Simulation summary

ZnCaOS in No. 186
functional: r²SCAN
phonon free energy Fph(50 K): 47 meV per atom
phonon free energy Fph(100 K): 44 meV per atom
phonon free energy Fph(200 K): 31 meV per atom
phonon free energy Fph(298 K): 9 meV per atom
phonon free energy Fph(600 K): -100 meV per atom
phonon free energy Fph(1000 K): -302 meV per atom

CuCrHfS4 (copper chromium hafnium sulfide) in No. 74
functional: r²SCAN
phonon free energy Fph(50 K): 41 meV per atom
phonon free energy Fph(100 K): 38 meV per atom
phonon free energy Fph(200 K): 23 meV per atom
phonon free energy Fph(298 K): -2 meV per atom
phonon free energy Fph(600 K): -119 meV per atom
phonon free energy Fph(1000 K): -332 meV per atom

intermetallic VCo3 in No. 221
functional: r²SCAN
phonon free energy Fph(50 K): 38 meV per atom
phonon free energy Fph(100 K): 36 meV per atom
phonon free energy Fph(200 K): 23 meV per atom
phonon free energy Fph(298 K): 0.0 meV per atom
phonon free energy Fph(600 K): -114 meV per atom
phonon free energy Fph(1000 K): -324 meV per atom

Bi2PrO4Cl in No. 123
functional: r²SCAN
phonon free energy Fph(50 K): 46 meV per atom
phonon free energy Fph(100 K): 42 meV per atom
phonon free energy Fph(200 K): 27 meV per atom
phonon free energy Fph(298 K): 2 meV per atom
phonon free energy Fph(600 K): -114 meV per atom
phonon free energy Fph(1000 K): -325 meV per atom

modified pyrochlore Fe2RbF6
functional: r2SCAN+U
phonon free energy Fph(50 K): 45 meV per atom
phonon free energy Fph(100 K): 42 meV per atom
phonon free energy Fph(200 K): 26 meV per atom
phonon free energy Fph(298 K): 1 meV per atom
phonon free energy Fph(600 K): -115 meV per atom
phonon free energy Fph(1000 K): -327 meV per atom

CdAg2GeTeSe3 in No. 8
functional: r2SCAN+rVV10
phonon free energy Fph(50 K): 20 meV per atom
phonon free energy Fph(100 K): 12 meV per atom
phonon free energy Fph(200 K): -18 meV per atom
phonon free energy Fph(298 K): -59 meV per atom
phonon free energy Fph(600 K): -229 meV per atom
phonon free energy Fph(1000 K): -515 meV per atom

BaNd2ZnS5 (barium neodymium zinc sulfide) in No. 140
functional: r²SCAN
phonon free energy Fph(50 K): 31 meV per atom
phonon free energy Fph(100 K): 26 meV per atom
phonon free energy Fph(200 K): 6 meV per atom
phonon free energy Fph(298 K): -25 meV per atom
phonon free energy Fph(600 K): -164 meV per atom
phonon free energy Fph(1000 K): -406 meV per atom

pyrochlore Ti2Y2O7 in No. 227
functional: r²SCAN
phonon free energy Fph(50 K): 64 meV per atom
phonon free energy Fph(100 K): 62 meV per atom
phonon free energy Fph(200 K): 52 meV per atom
phonon free energy Fph(298 K): 34 meV per atom
phonon free energy Fph(600 K): -56 meV per atom
phonon free energy Fph(1000 K): -232 meV per atom

Ga2MnTe3S in No. 1
functional: r2SCAN+rVV10
phonon free energy Fph(50 K): 27 meV per atom
phonon free energy Fph(100 K): 21 meV per atom
phonon free energy Fph(200 K): -3 meV per atom
phonon free energy Fph(298 K): -38 meV per atom
phonon free energy Fph(600 K): -188 meV per atom
phonon free energy Fph(1000 K): -446 meV per atom